When CaFHO in Pmn21, #31 is calculated with r2SCAN meta-GGA, the Vzz(Ca) is 1.64 ×10²¹ V/m², the asymmetry parameter of the electric field gradient at Ca is 0.84, the Ca NQCC (absolute value) is 1.61 MHz, the highest zero-field quadrupole resonance frequency of the Ca nuclei is 0.319 MHz, the Vzz(O) is 12.2 ×10²¹ V/m² and the asymmetry parameter of the electric field gradient at O is 0.00.
When amorphous zinc silicon tungsten oxide (Zn0.51Si0.3W0.19O1.68) is calculated with r2SCAN+rVV10 (remark: a learned potential made the glass; this method failed its lab check; its conductivities tend to be low), the AF thermal conductivity at 600 K is 0.643 W m⁻¹ K⁻¹.
When La2MgP3Pd4 in P-4m2, #115 is calculated with r2SCAN meta-GGA, the bulk resistivity times mean free path along the axis where the product is largest is 30.3 ×10⁻¹⁶ Ω m².
We ran r2SCAN meta-GGA on Al2NbZn in P4/mmm, #123 and found that its Nb 4d partial density of states at the Fermi level per eV per Nb atom is 0.80, its Zn 3d partial density of states at the Fermi level per eV per Zn atom is 0.013 and its Al 3p partial density of states at the Fermi level per eV per Al atom is 0.20.